First-principles data

1. HfH$_{2}$(101) (I4/mmm)/Ar(111) (Fm$\bar{3}$m), coincidence cell 4: r2SCAN+rVV10 (remark: this method failed a lab check: work of separation) work per unit area to separate the interface into two free surfaces 0.158 J m-2
2. P63/m Ca5P3O12F(11-20) on P21/c Ba3P14(011): r2SCAN+rVV10 work per unit area to separate the interface into two free surfaces 0.444 J m-2, shortest nearest-neighbour distance across the interface 2.65 Å, interfacial dipole shift -1.23 eV
3. HfPdSn(110) (F$\bar{4}$3m)/KDyS$_{2}$(10$\bar{1}$4) (R$\bar{3}$m): r2SCAN+rVV10 work per unit area to separate the interface into two free surfaces 0.97 J m-2, shortest nearest-neighbour distance across the interface 2.53 Å, interfacial dipole shift 1.40 eV
4. TiAl(101) (P4/mmm)/SnSe(100) (Pnma): r2SCAN+rVV10 (remark: this method failed a lab check: work of separation) work per unit area to separate the interface into two free surfaces 1.77 J m-2
5. NdSe(100) (Fm$\bar{3}$m)/ScNiSb(100) (F$\bar{4}$3m): r2SCAN+rVV10 (remark: this method failed a lab check: work of separation) work per unit area to separate the interface into two free surfaces 2.03 J m-2
6. MoP(10$\bar{1}$0) (P$\bar{6}$m2)/ZrN(100) (Fm$\bar{3}$m): r2SCAN+rVV10 work per unit area to separate the interface into two free surfaces 3.42 J m-2, shortest nearest-neighbour distance across the interface 2.67 Å, contact potential difference Φ(MoP) − Φ(ZrN) 3.26 eV
7. Im-3m Nb(110) on I-42d ZnSiAs2(101): r2SCAN+rVV10 (remark: this method failed a lab check: work of separation) work per unit area to separate the interface into two free surfaces 2.69 J m-2
8. Ni$_{3}$Ge(100) (Pm$\bar{3}$m)/W(100) (Pm$\bar{3}$n): r2SCAN+rVV10 work per unit area to separate the interface into two free surfaces 6.46 J m-2, shortest nearest-neighbour distance across the interface 2.40 Å, contact potential difference Φ(Ni$_{3}$Ge) − Φ(W) -0.0996 eV
9. TmNiSb(100) (F$\bar{4}$3m)/BaSnO$_{3}$(100) (Pm$\bar{3}$m): r2SCAN+rVV10 work per unit area to separate the interface into two free surfaces 2.00 J m-2, shortest nearest-neighbour distance across the interface 1.90 Å, interfacial dipole shift 0.503 eV
10. BaMoO$_{3}$(111) (Pm$\bar{3}$m)/As(0001) (R$\bar{3}$m): r2SCAN+rVV10 work per unit area to separate the interface into two free surfaces 1.82 J m-2, shortest nearest-neighbour distance across the interface 2.50 Å, contact potential difference Φ(BaMoO$_{3}$) − Φ(As) -0.480 eV
11. P212121 BaGeO3(001) on I41/amd TiO2(101): r2SCAN+rVV10 work per unit area to separate the interface into two free surfaces 0.804 J m-2, shortest nearest-neighbour distance across the interface 1.93 Å, interfacial dipole shift -1.84 eV
12. Pm-3m MgAu(111) on P63/mmc Ti(0001): r2SCAN+rVV10 work per unit area to separate the interface into two free surfaces 3.22 J m-2, shortest nearest-neighbour distance across the interface 2.62 Å, contact potential difference Φ(MgAu) − Φ(Ti) -0.302 eV
13. B$_{6}$As(10$\bar{1}$1) (R$\bar{3}$m)/GaN(110) (F$\bar{4}$3m): r2SCAN+rVV10 work per unit area to separate the interface into two free surfaces 3.53 J m-2, shortest nearest-neighbour distance across the interface 1.55 Å, interfacial dipole shift 1.28 eV
14. Y$_{2}$GeO$_{5}$(20$\bar{1}$) (C2/c)/GaP(110) (F$\bar{4}$3m): r2SCAN+rVV10 work per unit area to separate the interface into two free surfaces 0.91 J m-2, shortest nearest-neighbour distance across the interface 1.83 Å, interfacial dipole shift -0.70 eV
15. InP(110) (F$\bar{4}$3m)/Zn$_{2}$SnO$_{4}$(010) (Imma) [spinel (110)]: r2SCAN+rVV10 work per unit area to separate the interface into two free surfaces 1.73 J m-2, shortest nearest-neighbour distance across the interface 2.13 Å, interfacial dipole shift 0.18 eV
16. Sc$_{2}$O$_{2}$S(0001) (P6$_{3}$/mmc)/Mg$_{3}$Nb$_{6}$O$_{11}$(0001) (P$\bar{3}$m1): r2SCAN+rVV10 work per unit area to separate the interface into two free surfaces 0.994 J m-2, shortest nearest-neighbour distance across the interface 1.88 Å, interfacial dipole shift -0.341 eV
17. ErNiSb(110) (F$\bar{4}$3m)/Sb$_{2}$S$_{3}$(100) (Pnma): r2SCAN+rVV10 work per unit area to separate the interface into two free surfaces 1.39 J m-2, shortest nearest-neighbour distance across the interface 2.16 Å, interfacial dipole shift -0.99 eV
18. ScPt$_{3}$(100) (Pm$\bar{3}$m)/CaF$_{2}$(110) (Fm$\bar{3}$m), coincidence cell 4: r2SCAN+rVV10 (remark: this method failed a lab check: work of separation) work per unit area to separate the interface into two free surfaces 0.872 J m-2
19. As$_{2}$S$_{3}$(010) (P2$_{1}$/c)/AgGaSe$_{2}$(110) (I$\bar{4}$2d): r2SCAN+rVV10 work per unit area to separate the interface into two free surfaces 0.269 J m-2, shortest nearest-neighbour distance across the interface 2.76 Å, interfacial dipole shift -0.429 eV
20. Pd(111)/BaO-terminated BaZrO$_{3}$(001) stack: r2SCAN+rVV10 (remark: this method failed a lab check: a work of adhesion's change between two substrates) reversible work per unit area to separate the interface into two free surfaces 1.02 J m-2, adhesion energy W$_{ad}$ (capped at twice the metal's surface energy) 1.02 J m-2, wetting angle 117 deg
21. P-4m2 InGaP2(112) [zincblende (110)] on Fd-3m MgAl2O4(110): r2SCAN+rVV10 work per unit area to separate the interface into two free surfaces 1.19 J m-2, shortest nearest-neighbour distance across the interface 1.93 Å, interfacial dipole shift 1.07 eV
22. Ga(010) on W2C(111) (ζ-Fe2N structure): r2SCAN+rVV10 reversible work per unit area to separate the interface into two free surfaces 2.97 J m-2, wetting angle 0 deg, equilibrium interfacial distance d$_{0}$ 1.28 Å
23. VN(100) (Fm$\bar{3}$m)/TeO$_{2}$(101) (P4$_{1}$2$_{1}$2): r2SCAN+rVV10 (remark: this method failed a lab check: work of separation) work per unit area to separate the interface into two free surfaces 0.910 J m-2
24. Im-3m V(110) on Ia-3 Gd2O3(110), fit 2: r2SCAN+rVV10 (remark: this method failed a lab check: work of separation) work per unit area to separate the interface into two free surfaces 1.77 J m-2